Computed values

PuCdBiO6 [P-31c] by r2SCAN+U → energy above hull 179 meV/atom, density 8.36 g/cm³
BaSnP2O8 [P-3] by r2SCAN → energy above hull 0.0 meV/atom, cohesive energy 5.49 eV/atom, density 4.51 g/cm³, formation energy with spin-orbit coupling -2.588 eV/atom [experimental value: BaSnP2O8 (C2/m): density = 4.369 g/cm³ (single crystal, 298 K, X-ray density, single-crystal X-ray diffraction)]
Nb2F5 [Im-3m] by r2SCAN → energy above hull 0.0 meV/atom, cohesive energy 5.49 eV/atom, density 5.07 g/cm³ [experimental value: density = 4.91 g/cm³ (cubic)]
SnSrSeS [Pmm2] by r2SCAN+rVV10 → energy above hull 61 meV/atom, cohesive energy 4.22 eV/atom, density 4.70 g/cm³, formation energy with spin-orbit coupling -1.417 eV/atom
FeMnSi2O6 [C2/c] by r2SCAN+U → energy above hull 3 meV/atom, density 3.80 g/cm³ [experimental value: FeMnSi2O6 (pyroxmangite, P-1): density = 3.817 g/cm³ (298 K, X-ray)]
ZnTiSnP3O12 [R3c] by r2SCAN+U → energy above hull 47 meV/atom, density 3.80 g/cm³, formation energy with spin-orbit coupling -2.443 eV/atom
SrFeTeO6 [C2] by r2SCAN → energy above hull 0.0 meV/atom, cohesive energy 4.66 eV/atom, density 4.96 g/cm³, formation energy with spin-orbit coupling -1.790 eV/atom
LiCeBr5 [C2/c] by r2SCAN+rVV10 → energy above hull 71 meV/atom, cohesive energy 3.59 eV/atom, density 3.83 g/cm³
GdSbO4 [P21/c] by r2SCAN → energy above hull 0.0 meV/atom, cohesive energy 5.56 eV/atom, density 7.41 g/cm³, formation energy with spin-orbit coupling -2.566 eV/atom
Eu2Cs3Cl7 [I4/mmm] by r2SCAN+rVV10 → energy above hull 18 meV/atom, cohesive energy 3.93 eV/atom, density 3.62 g/cm³
Be2Pm2GeO7 [P-421m] by r2SCAN (remark: 4f levels left out) → energy above hull 0.0 meV/atom, density 5.91 g/cm³
C2H6O6Zn [P21/c] by r2SCAN+rVV10 → energy above hull 83 meV/atom, cohesive energy 4.31 eV/atom, density 2.32 g/cm³
FeNa2Cl4 [Pbam] by r2SCAN+U → energy above hull 4 meV/atom, density 2.63 g/cm³
magnesium aluminate (MgAl2O4) [Cmcm] by r2SCAN → energy above hull 97 meV/atom, cohesive energy 6.05 eV/atom, density 3.96 g/cm³ [experimental value: MgAl2O4 (Fd-3m): cohesive energy = 6.101 eV per atom; MgAl2O4 (spinel, Fd-3m): density = 3.55 g/cm³ (given as specific gravity)]
Tb2SmRb3S6 [C2/m] by r2SCAN+rVV10 (remark: 4f levels left out) → energy above hull 1 meV/atom, density 4.62 g/cm³
Cs2RbIrCl6 [Fm-3m] by r2SCAN+rVV10 → energy above hull 8 meV/atom, cohesive energy 3.53 eV/atom, density 4.07 g/cm³, formation energy with spin-orbit coupling -1.749 eV/atom
V3Ga2O8 [C2/c] by r2SCAN+U → energy above hull 27 meV/atom, density 4.98 g/cm³
Ga16Sr8S31 [P1] by r2SCAN → energy above hull 26 meV/atom, cohesive energy 4.10 eV/atom, density 3.55 g/cm³
HfPbRb2Te4 [P2/m] by r2SCAN+rVV10 → energy above hull 14 meV/atom, cohesive energy 3.68 eV/atom, density 6.11 g/cm³, formation energy with spin-orbit coupling -0.965 eV/atom
ZrCeN2Te [P21/m] by r2SCAN → energy above hull 21 meV/atom, cohesive energy 6.03 eV/atom, density 6.41 g/cm³, formation energy with spin-orbit coupling -1.726 eV/atom
Ti3Nd3O8Se2 [P21/m] by r2SCAN+U (remark: 4f levels left out) → energy above hull 0.0 meV/atom, density 5.81 g/cm³, net moment without 4f moments 0.00 μB per formula unit
RaLaCuO5B [P4bm] by r2SCAN+U → energy above hull 0.0 meV/atom, density 7.15 g/cm³, formation energy with spin-orbit coupling -2.760 eV/atom
CeLi2Rb2S4 [C2/m] by r2SCAN+rVV10 → energy above hull 0.0 meV/atom, cohesive energy 4.13 eV/atom, density 3.42 g/cm³
C5H9Cl2N3 [P21/c] by r2SCAN+rVV10 → energy above hull 229 meV/atom, cohesive energy 4.28 eV/atom, density 1.58 g/cm³